Calculated properties

## InGa3N2As2 (space group R3m)
BEEF-vdW results
unit cell volume (hexagonal axes, 24 atoms): 454.1 Å³

## triclinic C8H11N3O6S (space group P-1)
r2SCAN+rVV10 results
unit-cell volume (58 atoms): 550.4 Å³

## tetragonal ZrHfPt (space group P4/nmm)
DFT-HSE06 results
cell volume V: 117.7 Å³
number of formula units Z: 2

## hexagonal RbKTe2 (space group P-62m)
DFT-r2SCAN results
conventional cell volume: 550.1 Å³
number of formula units Z: 3

## ScAlN2 (space group P4/mmm)
DFT (LDA) results
cell volume: 38.76 Å³
number of formula units Z: 1
volume per atom: 9.689 Å³

## chalcopyrite cadmium silicon arsenide
r2SCAN-L results
volume of the conventional unit cell: 386.9 Å³
number of formula units Z: 4

## Fe (space group I4/mmm)
DFT-PBE results
conventional cell volume (2 atoms): 21.53 Å³

## hexagonal AlTi6O3 (space group P63/mmc)
DFT-PBEsol results
volume of the unit cell: 243.8 Å³
number of atoms in the cell: 20

## α-stannous tungstate
DFT-r2SCAN results
unit-cell volume: 330.7 Å³
number of formula units Z: 4
volume per atom: 13.78 Å³

## orthorhombic InGa6P7 (space group Imm2)
r2SCAN+D3(BJ)-ATM results
unit cell volume (Z = 2): 581.0 Å³
volume per atom: 20.75 Å³

## monoclinic Sc2GeS4 (space group P21/m)
r2SCAN+rVV10 results
unit-cell volume: 296.4 Å³
number of atoms in the cell: 14
volume per atom: 21.17 Å³

## hexagonal ThPtGe (space group P-62m)
DFT-r2SCAN results
cell volume (Z = 3): 195.4 Å³